{"formula": "hexagonal HgCd", "sg": "P-6m2", "xc": "DFT-LDA", "unit-cell volume (2 atoms) [Å³]": 39.11}
{"formula": "hexagonal CuZn", "sg": "P63/mmc", "xc": "r2SCAN meta-GGA", "unit cell volume [Å³]": 50.02, "number of formula units Z": 2}
{"formula": "Zn2HfO4", "sg": "P4122", "xc": "HSE06 hybrid DFT", "unit cell volume [Å³]": 330.7, "number of formula units Z": 4}
{"formula": "KLiBe2P2", "sg": "P-3m1", "xc": "PET-MAD-S 1.6 (machine-learned potential)", "conventional cell volume (6 atoms) [Å³]": 103.7, "volume per atom [Å³]": 17.28}
{"formula": "CoPd2Te2", "sg": "Ibam", "xc": "r²SCAN+rVV10", "cell volume V (20 atoms) [Å³]": 360.6}
{"formula": "GaAl7P8", "sg": "R3m", "xc": "GFN1-xTB (tight binding)", "volume of the conventional unit cell (hexagonal axes) [Å³]": 1036, "number of atoms in the cell": 48}
{"formula": "SrCaSc2P2O2", "sg": "Pm", "xc": "HSE06 hybrid DFT", "cell volume V (8 atoms) [Å³]": 181.4}
{"formula": "orthorhombic LiNaRb3I5", "sg": "Imm2", "xc": "DFT-LDA", "unit-cell volume (20 atoms) [Å³]": 725.6}
{"formula": "hexagonal thallium", "sg": "P63/mmc", "xc": "GGA-PBE", "unit cell volume [Å³]": 62.15, "number of atoms in the cell": 2}
{"formula": "hexagonal SnIn2ZnO6", "sg": "P-6m2", "xc": "PBEsol+D3(BJ)", "volume of the unit cell [Å³]": 125.5, "number of formula units Z": 1}
{"formula": "DyNi4As2", "sg": "P42/mnm", "xc": "GGA-PBE", "unit-cell volume [Å³]": 197.5, "number of formula units Z": 2}
{"formula": "A15 GaCr3", "xc": "AM05", "volume of the conventional unit cell (Z = 2) [Å³]": 93.04}
{"formula": "orthorhombic MoTiSi4", "sg": "Amm2", "xc": "GGA-PBE", "unit cell volume [Å³]": 171.5, "number of formula units Z": 2}
{"formula": "FrCuCm2S4", "sg": "Cmcm", "xc": "r²SCAN+rVV10", "unit cell volume [Å³]": 811.5, "number of atoms in the cell": 32}
{"formula": "trigonal Cu4Te", "sg": "P-3", "xc": "r2SCAN meta-GGA", "cell volume V [Å³]": 169.9, "number of formula units Z": 2}
{"formula": "tetragonal ZnCo2V", "sg": "I4/mmm", "xc": "r2SCAN meta-GGA", "cell volume V [Å³]": 91.85, "number of formula units Z": 2}
{"formula": "tetragonal Co2Sr2O5", "sg": "I-42m", "xc": "r²SCAN+U", "unit cell volume [Å³]": 244.4, "number of atoms in the cell": 18, "volume per atom [Å³]": 13.58}
{"formula": "rhombohedral Cd4NaAs3", "sg": "R-3m", "xc": "PET-OMAD-S (machine-learned potential)", "conventional cell volume (hexagonal axes) [Å³]": 574.2, "number of atoms in the cell": 24}
{"formula": "TcO3F", "sg": "P21/c", "xc": "r²SCAN+rVV10", "unit cell volume (20 atoms) [Å³]": 260.0}
{"formula": "monoclinic Pd2Pt4Nb", "sg": "C2/m", "xc": "r2SCAN meta-GGA", "volume of the conventional unit cell [Å³]": 214.9, "number of atoms in the cell": 14}
{"formula": "Sc2MoN4", "sg": "Fddd", "xc": "MACE-MPA-0+D3(BJ) (machine-learned potential)", "unit cell volume (56 atoms) [Å³]": 715.2}
{"formula": "hexagonal NaK2P", "sg": "P63/mmc", "xc": "r²SCAN+rVV10", "volume of the conventional unit cell [Å³]": 237.9, "number of formula units Z": 2, "volume per atom [Å³]": 29.74}
{"formula": "rhombohedral NbTiCSi", "sg": "R3m", "xc": "MS2", "cell volume V (hexagonal axes) [Å³]": 161.8, "number of atoms in the cell": 12, "volume per atom [Å³]": 13.49}
{"formula": "Au2CdSn", "sg": "P21/m", "xc": "r2SCAN meta-GGA", "unit-cell volume (8 atoms) [Å³]": 169.8}